According to DFT-HSE06, MoP2 (molybdenum phosphide) (C2/m, No. 12) has a unit cell volume (Z = 4) of 171.3 Å³.
At the DFT-HSE06 level, SrNiGe3 (strontium nickel germanide) (Fmm2, No. 42) shows a unit cell volume of 378.4 Å³ and a number of formula units Z of 4.